compound; space group; theory; energy gain of the best antiparallel spin arrangement over parallel alignment in the random phase approximation [meV per magnetic atom]
RbMnF4; P21/c; derived from the RPA on the spins' coupling (on r2SCAN+U's orbitals); 0.3